Simulation summary

compound, symmetry, theory, result
La2Y2In3, Cmmm, r²SCAN, 5s orbital population per In atom (occupied states) 1.2; occupied In 5s band center relative to the Fermi level -5.64 eV; 5p orbital population per In atom (occupied states) 2.1; occupied In 5p band center relative to the Fermi level -1.96 eV
Ca2RhCuSn4, Amm2, r²SCAN, 5p orbital population per Sn atom (occupied states) 3.0; occupied Sn 5p band center relative to the Fermi level -3.08 eV
C5H5BO4, P21/c, r²SCAN+rVV10, "2p orbital population per O atom (occupied states) 4.6; oxygen 2p band centre (filled states only, valence band top at zero) -4.73 eV"
Al2TeO6, P42/mnm, r²SCAN, "2p orbital population per O atom (occupied states) 5.1; oxygen 2p band centre (filled states only, valence band top at zero) -3.31 eV"
LaMg3Ga2, C2/m, r²SCAN, 5d orbital population per La atom (occupied states) 2.3; occupied La 5d band center relative to the Fermi level -1.73 eV; 4f orbital population per La atom (occupied states) 0.1; occupied La 4f band center relative to the Fermi level -1.15 eV; 4s orbital population per Ga atom (occupied states) 1.4; occupied Ga 4s band center relative to the Fermi level -6.33 eV
ZrIr4Zn2Ga, P4/mmm, r²SCAN, 4d orbital population per Zr atom (occupied states) 3.1; occupied Zr 4d band center relative to the Fermi level -3.45 eV; 5d orbital population per Ir atom (occupied states) 8.2; occupied Ir 5d band center relative to the Fermi level -2.90 eV; 3d orbital population per Zn atom (occupied states) 10; occupied Zn 3d band center relative to the Fermi level -7.24 eV
InGa2N3, Cc, r²SCAN, "4p orbital population per Ga atom (occupied states) 1.0; gallium 4p band centre (filled states only, valence band top at zero) -3.40 eV; 2p orbital population per N atom (occupied states) 4.2; nitrogen 2p band centre (filled states only, valence band top at zero) -2.63 eV"
La3Rh2Sn4, C2/m, r²SCAN, 5s orbital population per Sn atom (occupied states) 1.4; occupied Sn 5s band center relative to the Fermi level -7.46 eV; 5p orbital population per Sn atom (occupied states) 2.7; occupied Sn 5p band center relative to the Fermi level -2.37 eV
Sc5Pd6Cu, Immm, r²SCAN, 3d orbital population per Sc atom (occupied states) 1.7; occupied Sc 3d band center relative to the Fermi level -2.61 eV; 4d orbital population per Pd atom (occupied states) 9.3; occupied Pd 4d band center relative to the Fermi level -3.69 eV; 3d orbital population per Cu atom (occupied states) 9.8; occupied Cu 3d band center relative to the Fermi level -2.47 eV
Ag6ClF7, R3, r²SCAN, "4d orbital population per Ag atom (occupied states) 9.7; silver 4d band centre (filled states only, valence band top at zero) -1.82 eV; 3p orbital population per Cl atom (occupied states) 5.4; chlorine 3p band centre (filled states only, valence band top at zero) -4.38 eV; 2p orbital population per F atom (occupied states) 5.7; fluorine 2p band centre (filled states only, valence band top at zero) -3.60 eV"
U2Pt2Sn, P42/mnm, r²SCAN, 5s orbital population per Sn atom (occupied states) 1.3; occupied Sn 5s band center relative to the Fermi level -7.50 eV; 5p orbital population per Sn atom (occupied states) 2.5; occupied Sn 5p band center relative to the Fermi level -2.81 eV
Y2Ir2Zn15, R-3m, r²SCAN, 4d orbital population per Y atom (occupied states) 2.8; occupied Y 4d band center relative to the Fermi level -2.31 eV; 5d orbital population per Ir atom (occupied states) 8.5; occupied Ir 5d band center relative to the Fermi level -2.57 eV; 3d orbital population per Zn atom (occupied states) 10; occupied Zn 3d band center relative to the Fermi level -7.74 eV
Zr5CuSn3, P63/mcm, r²SCAN, 4d orbital population per Zr atom (occupied states) 3.2; occupied Zr 4d band center relative to the Fermi level -1.66 eV; 3d orbital population per Cu atom (occupied states) 9.6; occupied Cu 3d band center relative to the Fermi level -3.30 eV; 5s orbital population per Sn atom (occupied states) 1.3; occupied Sn 5s band center relative to the Fermi level -7.76 eV
SrHg, Pm-3m, r²SCAN, 5d orbital population per Hg atom (occupied states) 10; occupied Hg 5d band center relative to the Fermi level -7.50 eV
C8H9NO5S, P-1, r²SCAN+rVV10, "2p orbital population per C atom (occupied states) 2.5; carbon 2p band centre (filled states only, valence band top at zero) -5.52 eV; 1s orbital population per H atom (occupied states) 0.5; hydrogen 1s band centre (filled states only, valence band top at zero) -6.55 eV; 2p orbital population per O atom (occupied states) 4.7; oxygen 2p band centre (filled states only, valence band top at zero) -4.22 eV"
BaSr4Al5Sn, P-6m2, r²SCAN, 5p orbital population per Ba atom (occupied states) 6.0; occupied Ba 5p band center relative to the Fermi level -13.53 eV; 3p orbital population per Al atom (occupied states) 2.6; occupied Al 3p band center relative to the Fermi level -2.25 eV; 5s orbital population per Sn atom (occupied states) 1.7; occupied Sn 5s band center relative to the Fermi level -6.46 eV